Computed values

[r2SCAN] ScIrGa5 (P4/mmm), Mössbauer hyperfine parameters of 193Ir: Ir Mössbauer shift δ (w.r.t. Ir metal) = -0.03 mm/s
[r2SCAN] BaIrAgGa2 (P4/mmm), Mössbauer hyperfine parameters of 193Ir: Ir Mössbauer shift δ (w.r.t. Ir metal) = 0.33 mm/s
[r2SCAN+rVV10] Ba8IrF2 (C2/m), Mössbauer hyperfine parameters of 193Ir: Ir Mössbauer shift δ (w.r.t. Ir metal) = 3.22 mm/s
[r2SCAN] Sc2NiIr (P4/mmm), Mössbauer hyperfine parameters of 193Ir: Ir Mössbauer shift δ (w.r.t. Ir metal) = 1.92 mm/s